Calculated properties

formula; symmetry; functional; result
Rb2TlVO4; Imm2; r²SCAN; "unit cell volume (Z = 2) 325.1 Å³; volume per atom 20.32 Å³"
Nb2SiC; P63/mmc; PET-OMAD-S (machine-learned potential); "cell volume V 109.7 Å³; number of formula units Z 2"
HfPd8; I4/mmm; GFN1-xTB (tight binding); "volume of the conventional unit cell 299.7 Å³; number of formula units Z 2"
Ag13Ga5; Pm; r2SCAN+rVV10; cell volume V (18 atoms) 297.5 Å³
LuWO4; Cmmm; r²SCAN; unit cell volume (12 atoms) 150.3 Å³
Ac4(AsO3)3(AsO4); P1; r²SCAN; volume of the unit cell (21 atoms) 336.6 Å³
bismuth-I; -; PBE; cell volume (hexagonal axes, 6 atoms) 220.9 Å³
Mg23OsMo8O48; R3; HSE06; cell volume (hexagonal axes, 240 atoms) 2506 Å³
Al2RuVO6; P1; r2SCAN+U; "cell volume 742.4 Å³; number of formula units Z 8"
LuCuMg2W4O16; P2/c; HSE06; "conventional cell volume 555.8 Å³; number of atoms in the cell 48; volume per atom 11.58 Å³"
CrIr3; Pm-3m; PET-OMat-S (machine-learned potential); "unit-cell volume 55.65 Å³; number of formula units Z 1"
B5SbAs4; R3m; SevenNet-l3i5 (machine-learned potential); cell volume (hexagonal axes, Z = 3) 441.2 Å³
SrRuO3; C2/m; SevenNet-l3i5 (machine-learned potential); "volume of the unit cell 401.1 Å³; number of atoms in the cell 30; volume per atom 13.37 Å³"
Bi4Se5; R-3m; r2SCAN+rVV10; volume of the conventional unit cell (hexagonal axes, Z = 9) 2400 Å³
WMo2CoRu; Fmm2; SevenNet-l3i5 (machine-learned potential); "unit-cell volume 291.8 Å³; number of atoms in the cell 20"
LiAuGeO4; Imma; r²SCAN; unit cell volume (28 atoms) 327.9 Å³
Ca3CdBr8; R-3m; r2SCAN+rVV10; "cell volume V (hexagonal axes) 1123 Å³; number of atoms in the cell 36; volume per atom 31.19 Å³"
C16H12N6S4Zn; P-1; r2SCAN+rVV10; "unit cell volume 941.5 Å³; number of atoms in the cell 78"
Bi2O2Se (bismuth oxyselenide); I4/mmm; SCAN+rVV10; "cell volume (10 atoms) 184.0 Å³; volume per atom 18.40 Å³"
Fe3Cu; P63/mmc; LDA; conventional cell volume (8 atoms) 81.85 Å³
HfPtGa; P-62c; r²SCAN; "cell volume V 309.6 Å³; number of atoms in the cell 18"
Hf4Te3SH4Br4; R3m; r2SCAN+D3(BJ); conventional cell volume (hexagonal axes, 48 atoms) 966.7 Å³
Ga2V4O9; C2/c; r2SCAN+U; "cell volume 601.2 Å³; number of formula units Z 4"
Mo9Ge; C2/m; r²SCAN; "volume of the unit cell 309.4 Å³; number of atoms in the cell 20"